When the calcium aluminum carbide CaAlC in R-3m, rhombohedral is calculated with r²SCAN+rVV10, the E_hull is 94 meV atom⁻¹, the cohesive energy of the solid is 4.80 eV/atom, the density of states at the Fermi level is 0.25 per eV per atom, the bare electronic specific heat coefficient γ is 1.74 mJ/(mol K²) and the ρ_calc is 2.62 g/cm^3.

When the Mg-Co-Sn compound MgCo2Sn2 in Pmmn, orthorhombic is calculated with r²SCAN, the E_hull is 111 meV atom⁻¹, the cohesive energy of the solid is 3.50 eV/atom, the density of states at the Fermi level is 0.55 per eV per atom, the bare electronic specific heat coefficient γ is 6.55 mJ/(mol K²), the ρ_calc is 7.31 g/cm^3 and the energy of formation including the spin-orbit interaction is 0.033 eV/atom.

When the lead bismuth oxide PbBi2O6 in P42/mnm, tetragonal is calculated with r²SCAN, the E_hull is 61 meV atom⁻¹, the cohesive energy of the solid is 3.71 eV/atom, the density of states at the Fermi level is 0.30 per eV per atom, the bare electronic specific heat coefficient γ is 6.30 mJ/(mol K²), the ρ_calc is 8.92 g/cm^3 and the energy of formation including the spin-orbit interaction is -0.857 eV/atom.

We ran r²SCAN+rVV10 on BaInGeF in P4/nmm and found that its E_hull is 0.0 meV atom⁻¹, its cohesive energy of the solid is 4.32 eV/atom, its density of states at the Fermi level is 0.12 per eV per atom, its bare electronic specific heat coefficient γ is 1.16 mJ/(mol K²) and its ρ_calc is 6.03 g/cm^3.

When the Co-Ni-Cu compound Co2NiCu2 in I4mm, tetragonal is calculated with PBEsol+DMFT, the coefficient of the T-linear term in the electronic heat capacity is 91.05 mJ/(mol K²).

When the Mo-Mn-Fe compound Mo2MnFe3 in P63/mmc, hexagonal is calculated with r²SCAN, the E_hull is 144 meV atom⁻¹, the cohesive energy of the solid is 4.60 eV/atom, the density of states at the Fermi level is 0.81 per eV per atom, the bare electronic specific heat coefficient γ is 11.40 mJ/(mol K²) and the ρ_calc is 8.82 g/cm^3.

We ran r²SCAN on ordered TiFeRhIn0.5Ga0.5 in P-4m2, tetragonal and found that its E_hull is 97 meV atom⁻¹, its cohesive energy of the solid is 4.82 eV/atom, its density of states at the Fermi level is 0.38 per eV per atom, its bare electronic specific heat coefficient γ is 3.56 mJ/(mol K²) and its ρ_calc is 8.58 g/cm^3.

When the Y-Ti-Ir compound YTiIr2 in P4/mmm, tetragonal is calculated with PBEsol+DMFT, the coefficient of the T-linear term in the electronic heat capacity is 10.032 mJ/(mol K²).